Computed values

[r2SCAN with HSE06 band edges] CuBSe2 (Pna21), interstitial Cu (remark: further charges may be stable): (+/0) defect level above the top of the valence band = 1.68 eV, (+/0) defect level below the bottom of the conduction band = 0.93 eV
[HSE06 with spin–orbit coupling] AgTi2(PO4)3 (R-3c), electrons (remark: The electrons are so heavy that they may hop rather than move in bands, which the calculation assumes): Seebeck coefficient at 900 K and a carrier concentration of 1e+18 cm⁻³ = -871 uV/K, Seebeck coefficient at 900 K and a carrier concentration of 1e+19 cm⁻³ = -672 uV/K, Seebeck coefficient at 900 K and a carrier concentration of 1e+20 cm⁻³ = -474 uV/K, Seebeck coefficient at 900 K and a carrier concentration of 1e+21 cm⁻³ = -279 uV/K
[DFT-r2SCAN] orthorhombic TmNiGe2 (Cmcm) (remark: 4f levels left out): theoretical Eg = 0.00 eV
[r2SCAN+rVV10] triclinic AlPSe2S2 (P1): bulk elastic modulus = 28 GPa